Y₃CuSiS₇ (P6₃), negative charge carriers (e⁻) by HSE06 + SOC -> thermoelectric power (TEP) at 600 K with doping of 1e+18 per cubic centimetre -600 μV K⁻¹, thermoelectric power (TEP) at 600 K with doping of 1e+19 per cubic centimetre -402 μV K⁻¹, thermoelectric power (TEP) at 600 K with doping of 1e+20 per cubic centimetre -209 μV K⁻¹, thermoelectric power (TEP) at 600 K with doping of 1e+21 per cubic centimetre -41 μV K⁻¹
(1 0 0) Ag₂CdSiTe₂Se₂ surface (C2) by r2SCAN+rVV10 -> surface energy γ 0.34 J/m^2
ordered Cd₀.₅Zn₀.₅Se (R3m), Hᵢ, in the growth that favours it most by r2SCAN+rVV10 with HSE06 band edges -> E_f(q = +1, EF = E_VBM) 0.80 eV, E_f(q = -1, EF = E_VBM) 3.42 eV
Tl2BaFe3F12 (C2/m) by r2SCAN+U -> NV (300 K) 1.1e+21 cm^-3, splitting between the top valence band and the next same-spin band 2.27 eV, absolute energy difference between the majority- and minority-spin VBMs 1.58 eV